CsNaBaBr4 (P21/m) was studied in r²SCAN+rVV10, where its size of the Na NMR quadrupolar coupling C_Q equals 1.71 MHz, its Na NQR frequency ν_NQR (highest line) equals 0.881 MHz, its electric field gradient V_zz at Ba equals 6.81 ×10²¹ V/m², its asymmetry parameter η of the Ba EFG tensor equals 0.78, its size of the Ba NMR quadrupolar coupling C_Q equals 38.8 MHz and its Ba NQR frequency ν_NQR (highest line) equals 21.3 MHz.
Within r2SCAN meta-GGA, SrMgP2O7 (P21/c) is found to have a size of the Mg NMR quadrupolar coupling C_Q of 10.2 MHz and a Mg NQR frequency ν_NQR (highest line) of 2.99 MHz.
Within r²SCAN+U, Bi2Cu(SeO3)4 (P21/c) is found to have a size of the Cu NMR quadrupolar coupling C_Q of 68.4 MHz and a Cu NQR frequency ν_NQR (highest line) of 34.2 MHz.
Within r²SCAN+rVV10, KCaSbI6 (P312) is found to have a size of the Ca NMR quadrupolar coupling C_Q of 0.141 MHz, a Ca NQR frequency ν_NQR (highest line) of 0.030 MHz, an electric field gradient V_zz at Sb of -0.23 ×10²¹ V/m², an asymmetry parameter η of the Sb EFG tensor of 0.00, a size of the Sb NMR quadrupolar coupling C_Q of 3.03 MHz and a Sb NQR frequency ν_NQR (highest line) of 0.908 MHz.